hybrid DFT (HSE06) run on Zn2SiO4 [I-42d], Nd on Zn's site (remark: 4f levels left out) finished: trap level Et − Ev (+1/0) = 4.67 eV, donor ionization energy (+1/0) = 0.06 eV
r2SCAN+SOC run on Ag2CuNTe4 [P-42_1m] finished: density of states within about 0.4 eV of the Fermi energy = 0.448 states/eV per atom, ΔE vs. I-4 order = 4.977 meV per atom
DFT (r2SCAN) run on Ta3Nb6W [P2_1/m] finished: zz component of the W electric-field-gradient tensor in its principal axis system = -2.45 ×10²¹ V/m², asymmetry parameter of the electric field gradient at W = 0.94
r2SCAN+rVV10 and r2SCAN run on Mg3CdSe4 [P-43m] finished: wavenumber of the most intense Raman band = 58 cm⁻¹, percent of the area under the Raman spectrum due to the strongest band = 76, scattering efficiency of the most intense Raman band = 310 ×10⁻⁹ per cm per sr, total Raman scattering efficiency S = 410 ×10⁻⁹ per cm per sr, orientationally averaged clamped-ion permittivity = 4.69
r2SCAN+D4 run on GeSeS [P-1] finished: D_calc = 3.85 g cm⁻³, formation energy with respect to competing phases = 13 meV per atom [measured: GeSeS (α): density 4 g/cm³]
hybrid DFT (HSE06) run on CaWO4 [P2/c] finished: computed VBM–CBM gap = 4.97 eV
DFT (r2SCAN) run on CuAlGeS4 [I-4] finished: Cu 3d orbital occupancy per atom = 9.7, occupied Cu 3d band center relative to the valence band maximum = -1.16 eV, Al 3p orbital occupancy per atom = 1.6, Ge 4s orbital occupancy per atom = 1.2, occupied Ge 4s band center relative to the valence band maximum = -10.26 eV, Ge 4p orbital occupancy per atom = 2.1
DFT (r2SCAN) run on Hf2AlGe [P21/m] finished: reflectivity at 450 nm = 46 %, reflectivity at 550 nm = 48 %, reflectivity at 633 nm = 47 %, reflectivity at 650 nm = 47 %
DFT (r2SCAN) run on La2CuGa4Al3 [P-4m2] finished: D_calc = 5.85 g cm⁻³
DFT (r2SCAN) run on RbNa2SbSeS3 [Cm] finished: static εr = 7.6
DFT (r2SCAN) run on Ti2FeRh [P4/mmm] finished: K0 = 174 GPa
DFT (r2SCAN) run on CaLa3Ag4 [P4/mmm] finished: elastic shear modulus = 18.9 GPa, Young's modulus = 50.4 GPa, Poisson ratio (ν) = 0.34, D_calc = 6.81 g cm⁻³, bulk modulus B = 51.5 GPa, universal anisotropic index = 0.20